Q: What does r2SCAN+rVV10 give for C24H12Cl4N4O2S8 in P-1?
A: The colour CIELAB (L*) is 47, the colour CIELAB (a*) is -2, the colour CIELAB (b*) is -4 and the colour CIELAB (C*) is 4.

Q: What does r²SCAN give for HgMnSe4C4N4 in I-4?
A: The energy above hull is 329 meV/atom, the cohesive energy is 4.39 eV/atom, the density is 3.54 g/cm³ and the formation energy with spin-orbit coupling is 0.142 eV/atom.

Q: What does MACE-MPA-0 (machine-learned potential) give for ZnFe2RuC in P4/mmm (P = 10 GPa)?
A: The volume is 11 Å³/atom.

Task: estimate the r2SCAN+U and HSE06 result for MoCrGaO6 in P42nm.
Answer: static dielectric constant 27

Task: estimate the r²SCAN result for CuNi4Sb in C2/m.
Answer: absorption of a small sphere in water (400 to 700 nm) 21 μm²/μm³ and absorption of a small sphere in water (700 to 1350 nm) 5.5 μm²/μm³

Task: estimate the HSE result for F on O's site next to Ga on Mg's site in MgO in Fm-3m (remark: shallow levels aren't counted).
Answer: highest stable charge 2 e and lowest stable charge 0 e

Task: estimate the HISS result for RuZr5 in Cmmm.
Answer: theoretical band gap 0.0 eV

Task: estimate the r²SCAN result for SrCaB5O9Cl·H2O in P1.
Answer: shear modulus 51 GPa and Young's modulus 128 GPa

Task: estimate the r²SCAN result for K3Si(NO3)F6 in P63/mmc.
Answer: hole mass (in the ab plane) 3.5 m_e

Task: estimate the r²SCAN result for Ag3Ca3As2Sb in P31m.
Answer: lattice constant a 7.313 Å and lattice constant c 4.361 Å

Task: estimate the r2SCAN and HSE06 result for RuBiBaO6 in P312.
Answer: static dielectric constant 15

Task: estimate the r²SCAN result for In9Mg3Ba in C2/m.
Answer: plasma frequency 5.62 eV, rms Fermi velocity 8.95 ×10⁵ m/s, resistivity times mean free path 14.7 ×10⁻¹⁶ Ω m², lowest plasma frequency 5.21 eV, highest plasma frequency 6.04 eV and resistivity times mean free path along best axis 13.4 ×10⁻¹⁶ Ω m²

Task: estimate the r2SCAN shifted to the HSE06 gap with spin–orbit coupling result for Cs3Pb2I2Cl5 in I4/mmm.
Answer: theoretical onset above band gap 0.00 eV, onset of direct absorption at 10 per μm 3.23 eV, direct absorption at 589 nm 2.7 per μm and efficiency of an ideal solar cell 0.5 μm thick by direct absorption 22.1 %

Task: estimate the r2SCAN+rVV10 shifted to the HSE06 gap result for ZrSe2 in P63/mmc.
Answer: refractive index at 589 nm (across c) 4.35 and refractive index at 589 nm (along c) 2.70

Task: estimate the r²SCAN result for CuMgCa2 in Cmcm.
Answer: unscreened plasma energy of free electrons 4.24 eV, least unscreened plasma energy over polarisations 4.11 eV, lowest plasmon 9.76 eV, plasmonic quality −ε1/ε2 at 633 nm 0.93, sunlight absorbed by an opaque piece 29 % and daylight through a 10 nm film 43 %

Task: estimate the HSE06 with spin–orbit coupling result for holes in Li4(BH4)(NH2)3 in I213 (remark: The holes are so heavy that they may hop rather than move in bands, which the calculation assumes).
Answer: Seebeck coefficient at 900 K (doping 1e+18 per cm³) 850 μV/K, Seebeck coefficient at 900 K (doping 1e+19 per cm³) 652 μV/K, Seebeck coefficient at 900 K (doping 1e+20 per cm³) 453 μV/K and Seebeck coefficient at 900 K (doping 1e+21 per cm³) 256 μV/K

Q: What does r²SCAN give for Nb2Y2C3 in C2/m?
A: The shear modulus is 109 GPa, the Young's modulus is 264 GPa, the Poisson ratio is 0.21, the density is 6.04 g/cm³, the hydrostatic bulk modulus is 149 GPa and the universal anisotropy index is 0.23.

Q: What does r²SCAN give for Ru5NbSc4 in P4/mmm?
A: The plasma frequency is 5.67 eV, the rms Fermi velocity is 6.46 ×10⁵ m/s, the resistivity times mean free path is 10.6 ×10⁻¹⁶ Ω m², the lowest plasma frequency is 4.57 eV, the highest plasma frequency is 6.15 eV and the resistivity times mean free path along best axis is 9.30 ×10⁻¹⁶ Ω m².

Task: estimate the r²SCAN result for NdRh2B2C in I4/mmm.
Answer: plasma frequency 4.61 eV, rms Fermi velocity 5.64 ×10⁵ m/s, resistivity times mean free path 14.2 ×10⁻¹⁶ Ω m², lowest plasma frequency 4.26 eV, highest plasma frequency 4.77 eV and resistivity times mean free path along best axis 13.3 ×10⁻¹⁶ Ω m²

Q: What does r2SCAN+D3(BJ) give for C2H4N2O2 in P21/c?
A: The electron effective mass is 1.26 m_e.

Q: What does r2SCAN+rVV10 with HSE06 band edges give for magnesium replacing copper in Cu2SiTe3 in Cc (4a site (0, 0.09, 0), most favorable growth conditions for the defect)?
A: The formation energy with Fermi level at valence band top (charge +1) is 0.63 eV and the formation energy with Fermi level at valence band top (charge 0) is 1.47 eV.

Task: estimate the RPA+ on HSE06's orbitals result for interstitial zinc diffusion in BN (hexagonal, q=+2) (remark: this method missed its lab check).
Answer: migration barrier (within the (0 0 1) plane) 0.32 eV

Task: estimate the HSE06 with spin–orbit coupling result for holes in Ti2CaO5 in C2 (remark: The holes are so heavy that they may hop rather than move in bands, which the calculation assumes).
Answer: Seebeck coefficient at 600 K (doping 1e+18 per cm³) 743 μV/K, Seebeck coefficient at 600 K (doping 1e+19 per cm³) 545 μV/K, Seebeck coefficient at 600 K (doping 1e+20 per cm³) 346 μV/K and Seebeck coefficient at 600 K (doping 1e+21 per cm³) 139 μV/K

Task: estimate the r2SCAN+rVV10 result for Mn3Te8 in R-3.
Answer: mean Bader basin volume (Mn) 13.7 Å³ and mean Bader basin volume (Te) 33.8 Å³

Task: estimate the r2SCAN+rVV10 result for BiLiO2 in P4/nmm.
Answer: nearest neighbours (Li–O) 1.93 Å and nearest neighbours (Bi–O) 2.02 Å

Task: estimate the r2SCAN+U result for Cs3UBr2Cl6 in C2/m.
Answer: sizes of spin moments (with spin-orbit coupling, U) 1.03 μB and net spin moment (with spin-orbit coupling) 0.93 μB per formula unit

Task: estimate the GGA-PBEsol result for Ga2S2Te in I41md (-1.5% uniaxial strain along [100]).
Answer: static dielectric constant 10

Q: What does r²SCAN give for Bi2C3O9 in I213?
A: The strongest Raman line is 69 cm-1, the strongest Raman line percent of area is 36, the strongest Raman line efficiency is 290 ×10⁻⁹ per cm per sr, the total Raman efficiency is 790 ×10⁻⁹ per cm per sr and the mean electronic permittivity is 3.36.

Task: estimate the r²SCAN result for Sn4In4Sr3 in Immm.
Answer: mean Bader charge (Sr) 1.38 e, mean Bader charge (In) -0.15 e and mean Bader charge (Sn) -0.88 e

Task: estimate the r²SCAN result for Li4RhOsO6 in C2.
Answer: theoretical band gap 1.2 eV

Task: estimate the r2SCAN+rVV10 result for CsCdIBr2 in P21/m.
Answer: electrons per atom (filled shells, Br 4p) 5.7 and band centre from the valence band top (filled shells, Br 4p) -1.30 eV

Task: estimate the r2SCAN+rVV10 result for PuNaI4 in C2/m.
Answer: volume 41 Å³/atom